crystal, symmetry, method, result
trigonal ZnPb2SSe2, "P-3m1, trigonal", TM, unit cell volume 145.0 Å³; number of atoms in the cell 6
trigonal Cu4S3Se, "P3m1, trigonal", PET-OMAD-S (machine-learned potential), volume of the unit cell 140.0 Å³; number of formula units Z 1
C15 Fe2Sc, -, DFT (r2SCAN), unit-cell volume (24 atoms) 349.0 Å³
hexagonal Mo3WSe8, "P-6m2, hexagonal", DFT-LDA, unit-cell volume 232.2 Å³; number of formula units Z 1
monoclinic CdSnGe2N4, "Cm, monoclinic", DFT (PBEsol), volume of the unit cell (16 atoms) 215.8 Å³
orthorhombic Ga8Rh2Eu, "Pbam, orthorhombic", DFT (r2SCAN), unit cell volume (44 atoms) 755.9 Å³
trigonal Hg6TeS5, "P31m, trigonal", DFT (PBEsol), unit cell volume (Z = 1) 322.7 Å³
Cs2PrBiS4, P2/m, r²SCAN+rVV10, cell volume (Z = 1) 246.2 Å³; volume per atom 30.78 Å³
RhCo5, C2/m, DFT-LDA, conventional cell volume 127.7 Å³; number of formula units Z 2
trigonal NaSbTeO6, "P312, trigonal", r²SCAN+rVV10, cell volume V 117.8 Å³; number of formula units Z 1
rhombohedral Th2SiS, "R-3m, rhombohedral", DFT (r2SCAN), "unit-cell volume (hexagonal axes, Z = 3) 309.1 Å³; volume per atom 25.76 Å³"
hexagonal CdNiLaH2, "P63/mmc, hexagonal", DFT (r2SCAN), conventional cell volume (Z = 2) 147.5 Å³
nickel, -, OFR2, cell volume 41.55 Å³; number of atoms in the cell 4
tetragonal MnBa2O3F, "P4/nmm, tetragonal", r²SCAN+U, cell volume 220.6 Å³; number of formula units Z 2
cubic cobalt monogermanide, "Pm-3m, cubic", AM05, unit cell volume 23.84 Å³; number of atoms in the cell 2
tetragonal InLiPo2, "I-42d, tetragonal", r²SCAN+rVV10, unit cell volume (16 atoms) 568.5 Å³